{"compound": "rock-salt europium monoxide", "method": "r2SCAN+rVV10", "volume of the unit cell (8 atoms) [Å³]": 126.6}
{"compound": "NbGe₂ (niobium digermanide)", "space_group": "P6₂22", "method": "PET-MAD-S 1.6 (machine-learned potential)", "volume of the unit cell [Å³]": 145.2, "number of atoms in the cell": 9}